Calculated properties

Mg on Sc's site in Sr2ScSbO6 [P21/c] was studied in r²SCAN with HSE06 band edges, where its zero phonon line (electron capture at charge 0) equals 4.81 eV, its relaxation energy (electron capture at charge 0) equals 1.07 eV, its mean phonon energy (electron capture at charge 0) equals 56 meV, its lower bound on the Huang Rhys factor (electron capture at charge 0) equals 19.3, its classical barrier to nonradiative capture (electron capture at charge 0) equals 3.25 eV and its emission peak if radiative (electron capture at charge 0) equals 3.74 eV.

orthorhombic YCuSnSe3 [Cmcm, orthorhombic] was studied in r²SCAN shifted to the HSE06 gap, where its refractive index at 589 nm (along a) equals 3.99, its refractive index at 589 nm (along b) equals 3.75 and its refractive index at 589 nm (along c) equals 3.60.